DFT results

Pd5AgSi [P4/mmm] by HSE06 → volume of the unit cell 108.0 Å³, number of atoms in the cell 7, volume per atom 15.43 Å³
NaBiTe2 [R-3m, #166] by PET-OMat-S (machine-learned potential) → volume of the unit cell (hexagonal axes, Z = 3) 403.9 Å³
Cs2K2OBr2 [I4/mmm] by r2SCAN → volume of the unit cell (Z = 2) 503.1 Å³
LiBaNbSe4 [I-4, #82] by PBE → volume of the unit cell 435.3 Å³, number of formula units Z 2
Na3TaF8 [C2/c] by r2SCAN → volume of the unit cell 579.7 Å³, number of formula units Z 4, volume per atom 12.08 Å³
Al6PSb4As [Pm, #6] by PBEsol → volume of the unit cell (Z = 1) 318.8 Å³
Mg3PdAl3Sn2 [P-62m, #189] by PBEsol → volume of the unit cell 178.1 Å³, number of atoms in the cell 9
Ca4Sb2Se [P-6m2] by SevenNet-0 (machine-learned potential) (remark: doubtful: it relaxed to a cell whose proportions differ from the given one's by over 8%) → volume of the unit cell 245.0 Å³, number of atoms in the cell 7, volume per atom 35.01 Å³
calcite-type chromium orthoborate by r2SCAN → volume of the unit cell (hexagonal axes) 259.5 Å³, number of atoms in the cell 30
CsCl-type CoBe by r2SCAN → volume of the unit cell (2 atoms) 17.02 Å³
TiSi2C3 [P63mc, #186] by PBEsol → volume of the unit cell (Z = 2) 134.0 Å³
In2AlGaP2Sb2 [Pm, #6] by PET-OMat-S (machine-learned potential) → volume of the unit cell 224.1 Å³, number of formula units Z 1
LaY2P3 [P63/mcm, #193] by r2SCAN+rVV10 → volume of the unit cell (Z = 2) 301.1 Å³
GeSi3 [R-3, #148] by PBEsol → volume of the unit cell (hexagonal axes, 24 atoms) 446.6 Å³
Tl3In2O5(OH)5 [Pmn21, #31] by r2SCAN+rVV10 → volume of the unit cell 425.6 Å³, number of formula units Z 2, volume per atom 10.64 Å³
Sc3AsSeS [Imm2, #44] by PBEsol → volume of the unit cell 226.1 Å³, number of atoms in the cell 12, volume per atom 18.84 Å³